With DFT-HSE06, we obtain for TiZrNb₂Si₂ [I4mm] a unit-cell volume (12 atoms) of 205.9 Å³.
With DFT-PBEsol, we obtain for LiAlSe₂ [R3m] a cell volume (hexagonal axes, Z = 3) of 272.9 Å³.
Calculations on Sc₂CdSi₂ [P4/mbm] with DFT-HSE06 yield a unit cell volume of 184.9 Å³ and a number of atoms in the cell of 10.
Calculations on LiMgTiRuO₆ [R3] with DFT-r2SCAN yield a conventional cell volume (hexagonal axes, Z = 3) of 301.5 Å³.